Computed values

monoclinic Sr(IO3)2 (space group C2/c, No. 15) was studied in r2SCAN, where its density equals 4.60 g/cm³, its energy above competing phases equals 39 meV/atom and its cohesive energy equals 3.47 eV/atom. In the lab, Sr(IO3)2 (P-1) shows a density of 5.045 g/cm³ (288 K).